Computed values

| compound | symmetry | method | result |
|---|---|---|---|
| ZrSnSi2O8 | Pm | DFT (PBE) | unit-cell volume 125.8 Å³; number of atoms in the cell 12; volume per atom 10.48 Å³ |
| ordered Ge0.25Si0.75O2 | P2/m | DFT (PBE) | conventional cell volume 101.4 Å³; number of atoms in the cell 12 |
| PtAuAs2 | P-3m1 | DFT (LDA) | unit-cell volume (4 atoms) 75.00 Å³ |
| CaMgAsBr | Pmm2 | DFT (PBE) | unit cell volume (4 atoms) 134.0 Å³ |
| Fr2Ag3I2Br3 | C2/m | DFT (PBEsol) | unit cell volume (20 atoms) 701.6 Å³ |
| Y4CuSe2S | P2/m | DFT (r2SCAN) | volume of the unit cell 185.5 Å³; number of formula units Z 1 |
| Cu2TlS2 | I4/mmm | DFT (PBEsol) | unit cell volume 183.1 Å³; number of atoms in the cell 10 |
| C7H13Br3OTe | P-1 | r2SCAN+rVV10 | unit cell volume 608.5 Å³; number of formula units Z 2 |
| BaCu2SnSe4 | Ama2 | HSEsol | volume of the conventional unit cell 825.3 Å³; number of atoms in the cell 32; volume per atom 25.79 Å³ |
| AgTiNbO5 | P-1 | r2SCAN+rVV10 | conventional cell volume (Z = 2) 211.5 Å³ |
| WNbC | P-3m1 | r2SCAN+SOC | conventional cell volume (6 atoms) 79.41 Å³ |
| Cd5HgS3TeSe2 | Pm | Stillinger-Weber (force field) | unit-cell volume 326.1 Å³; number of formula units Z 1 |
| monazite-type SrCrO4 | - | DFT (r2SCAN) | volume of the unit cell 343.7 Å³; number of formula units Z 4 |
| SrCa2As2P | Amm2 | r2SCAN+rVV10 | volume of the unit cell (24 atoms) 642.4 Å³; volume per atom 26.77 Å³ |
| CrNiP2 | P63/mmc | DFT (r2SCAN) | volume of the conventional unit cell (Z = 2) 100.4 Å³ |
| tetragonal PbTiO3 | P4mm | hybrid DFT (HSE06) | unit-cell volume 67.95 Å³; number of atoms in the cell 5 |